Simulation summary

a learned potential, quasi-harmonic to first order, at constant pressure, on a structure that the potential relaxed and DFT didn't predicts that Sm2MoSiO8 (#119) has a constant-pressure heat capacity at 300 K from a machine-learning potential of 221 J/(mol K).

a learned potential, quasi-harmonic to first order, at constant pressure, on a structure that the potential relaxed and DFT didn't predicts that La3Tl4Ge (#140) has a constant-pressure heat capacity at 300 K from a machine-learning potential of 200.8 J/(mol K).

PET-OMAD, quasi-harmonic to first order, at constant pressure (on a structure that the potential relaxed and DFT didn't) predicts that LiSrP (#194) has a constant-pressure heat capacity at 300 K from a machine-learning potential of 68.1 J/(mol K).

a learned potential, quasi-harmonic to first order, at constant pressure, on a structure that the potential relaxed and DFT didn't predicts that Ir5CuZn2B2 (P4/mbm) has a constant-pressure heat capacity at 300 K from a machine-learning potential of 225 J/(mol K).

a learned potential, quasi-harmonic to first order, at constant pressure, on a structure that the potential relaxed and DFT didn't gives CoSi3P4 (#121) a constant-pressure heat capacity at 300 K from a machine-learning potential of 163.2 J/(mol K).

a learned potential, quasi-harmonic to first order, at constant pressure, on a structure that the potential relaxed and DFT didn't gives Rb5AgSb2 (#166) a constant-pressure heat capacity at 300 K from a machine-learning potential of 211.2 J/(mol K).

a learned potential, quasi-harmonic to first order, at constant pressure, on a structure that the potential relaxed and DFT didn't predicts that BaCu2Se2 (#62) has a constant-pressure heat capacity at 300 K from a machine-learning potential of 125.0 J/(mol K).

a learned potential, quasi-harmonic to first order, at constant pressure, on a structure that the potential relaxed and DFT didn't predicts that Y2Os3Al7Si2 (#63) has a constant-pressure heat capacity at 300 K from a machine-learning potential of 315 J/(mol K).

PET-OMAD, quasi-harmonic to first order, at constant pressure (on a structure that the potential relaxed and DFT didn't) predicts that Zr3S (#187) has a constant-pressure heat capacity at 300 K from a machine-learning potential of 93.2 J/(mol K).

a learned potential, quasi-harmonic to first order, at constant pressure, on a structure that the potential relaxed and DFT didn't predicts that MoAg4Zn5 (#123) has a constant-pressure heat capacity at 300 K from a machine-learning potential of 249 J/(mol K).

PET-OMAD, quasi-harmonic to first order, at constant pressure, on a structure that the potential relaxed and DFT didn't gives Ca3AuHg3Sn2 (#189) a constant-pressure heat capacity at 300 K from a machine-learning potential of 223.2 J/(mol K).

a learned potential, quasi-harmonic to first order, at constant pressure, on a structure that the potential relaxed and DFT didn't predicts that Ba2Au17 (#166) has a constant-pressure heat capacity at 300 K from a machine-learning potential of 481 J/(mol K).

a learned potential, quasi-harmonic to first order, at constant pressure, on a structure that the potential relaxed and DFT didn't predicts that RbPd5P3 (#63) has a constant-pressure heat capacity at 300 K from a machine-learning potential of 215.1 J/(mol K).

a learned potential, quasi-harmonic to first order, at constant pressure, on a structure that the potential relaxed and DFT didn't predicts that Cu4HgP2 (#136) has a constant-pressure heat capacity at 300 K from a machine-learning potential of 168.0 J/(mol K).

a learned potential, quasi-harmonic to first order, at constant pressure, on a structure that the potential relaxed and DFT didn't gives Ba2BiI (#166) a constant-pressure heat capacity at 300 K from a machine-learning potential of 101.2 J/(mol K).

a learned potential, quasi-harmonic to first order, at constant pressure, on a structure that the potential relaxed and DFT didn't predicts that Y2WOs3Al8 (#63) has a constant-pressure heat capacity at 300 K from a machine-learning potential of 318 J/(mol K).

a learned potential, quasi-harmonic to first order, at constant pressure, on a structure that the potential relaxed and DFT didn't gives NiMnO2 (#166) a constant-pressure heat capacity at 300 K from a machine-learning potential of 84.0 J/(mol K).

a learned potential, quasi-harmonic to first order, at constant pressure, on a structure that the potential relaxed and DFT didn't predicts that Zr3Nb2Ga3B (#193) has a constant-pressure heat capacity at 300 K from a machine-learning potential of 206.1 J/(mol K).

a learned potential, quasi-harmonic to first order, at constant pressure, on a structure that the potential relaxed and DFT didn't predicts that CsKMg2F6 (#225) has a constant-pressure heat capacity at 300 K from a machine-learning potential of 225 J/(mol K).

PET-OMAD, quasi-harmonic to first order, at constant pressure, on a structure that the potential relaxed and DFT didn't gives NaHgSb (#186) a constant-pressure heat capacity at 300 K from a machine-learning potential of 74.7 J/(mol K).

a learned potential, quasi-harmonic to first order, at constant pressure, on a structure that the potential relaxed and DFT didn't predicts that Sm2WSiO8 (#119) has a constant-pressure heat capacity at 300 K from a machine-learning potential of 221 J/(mol K).

PET-OMat, quasi-harmonic to first order, at constant pressure (on a structure that the potential relaxed and DFT didn't) predicts that Rb2KVF6 (#87) has a constant-pressure heat capacity at 300 K from a machine-learning potential of 232 J/(mol K).

a learned potential, quasi-harmonic to first order, at constant pressure, on a structure that the potential relaxed and DFT didn't predicts that Mg2Pd5Hg2Cd (#123) has a constant-pressure heat capacity at 300 K from a machine-learning potential of 245 J/(mol K).

PET-OMAD, quasi-harmonic to first order, at constant pressure, on a structure that the potential relaxed and DFT didn't predicts that LiCu2Zn2Ga (#164) has a constant-pressure heat capacity at 300 K from a machine-learning potential of 145.8 J/(mol K).

PET-OMat, quasi-harmonic to first order, at constant pressure (on a structure that the potential relaxed and DFT didn't) predicts that Na3NdBi2 (#164) has a constant-pressure heat capacity at 300 K from a machine-learning potential of 155.4 J/(mol K).

PET-OMAD, quasi-harmonic to first order, at constant pressure (on a structure that the potential relaxed and DFT didn't) predicts that HfTi2W5 (#139) has a constant-pressure heat capacity at 300 K from a machine-learning potential of 192.0 J/(mol K).

a learned potential, quasi-harmonic to first order, at constant pressure, on a structure that the potential relaxed and DFT didn't gives CaAgBi (#186) a constant-pressure heat capacity at 300 K from a machine-learning potential of 75.6 J/(mol K).

PET-OMat, quasi-harmonic to first order, at constant pressure, on a structure that the potential relaxed and DFT didn't gives Th2Mo2C3 (#12) a constant-pressure heat capacity at 300 K from a machine-learning potential of 142.8 J/(mol K).

a learned potential, quasi-harmonic to first order, at constant pressure, on a structure that the potential relaxed and DFT didn't gives Tl3BiTe3 (#161) a constant-pressure heat capacity at 300 K from a machine-learning potential of 177.1 J/(mol K).

PET-OMat, quasi-harmonic to first order, at constant pressure (on a structure that the potential relaxed and DFT didn't) predicts that LiHo2In (Fm-3m) has a constant-pressure heat capacity at 300 K from a machine-learning potential of 96.4 J/(mol K).

a learned potential, quasi-harmonic to first order, at constant pressure, on a structure that the potential relaxed and DFT didn't gives ZrCoC2 (#38) a constant-pressure heat capacity at 300 K from a machine-learning potential of 73.6 J/(mol K).

PET-OMat, quasi-harmonic to first order, at constant pressure, on a structure that the potential relaxed and DFT didn't gives Lu2Ni3B6 (Cmmm) a constant-pressure heat capacity at 300 K from a machine-learning potential of 205 J/(mol K).